r2SCAN + spin-orbit coupling run on PtNiFeMo (I4̄m2, #119) finished: spin magnetisation = 0.53 T
r2SCAN + spin-orbit coupling run on Ni9InGa2 (P4/mmm) finished: spin magnetisation = 0.24 T
r2SCAN + spin-orbit coupling run on MnCoB (Pnma) finished: spin magnetisation = 1.85 T
r2SCAN + spin-orbit coupling run on ZnCo₅Ge₃ (P6₃/mcm, #193) finished: spin magnetisation = 0.50 T
r2SCAN + spin-orbit coupling run on Ni₉YSr₂ (R3̄m, #166) finished: spin magnetisation = 0.16 T
r2SCAN + spin-orbit coupling run on VCo6Ga (P4/mmm) finished: spin magnetisation = 0.86 T
r2SCAN + spin-orbit coupling run on NiV₆As (Pm3̄, #200) finished: spin magnetisation = 0.37 T
r2SCAN + spin-orbit coupling run on AlPt₆Fe₅ (Cmmm, #65) finished: spin magnetisation = 1.23 T
r2SCAN + spin-orbit coupling run on Ru₅WV₆ (Cmmm, #65) finished: spin magnetisation = 0.22 T
r2SCAN + spin-orbit coupling run on Rh₃Ni₂W (Cmmm, #65) finished: spin magnetisation = 0.25 T
r2SCAN + spin-orbit coupling run on VNi5Ga4 (P4/mmm) finished: spin magnetisation = 0.21 T
r2SCAN + spin-orbit coupling run on Fe₉V₂La (R3̄m, #166) finished: spin magnetisation = 1.10 T
r2SCAN + spin-orbit coupling run on RhCoHfSc (F4̄3m, #216) finished: spin magnetisation = 0.18 T